First-principles data

tetragonal Ti4ZnGa11 (space group P4mm) was studied in r²SCAN, where its energy above hull equals 16 meV/atom, its cohesive energy equals 3.60 eV/atom, its states at Fermi level equals 0.27 per eV per atom, its unenhanced Sommerfeld coefficient equals 10.1 mJ/(mol K²) and its density equals 6.94 g/cm³.
cubic CuSbTe (space group P213) was studied in r²SCAN, where its energy above hull equals 110 meV/atom, its cohesive energy equals 2.87 eV/atom, its states at Fermi level equals 0.51 per eV per atom, its unenhanced Sommerfeld coefficient equals 3.63 mJ/(mol K²), its density equals 7.40 g/cm³ and its formation energy with spin-orbit coupling equals 0.032 eV/atom.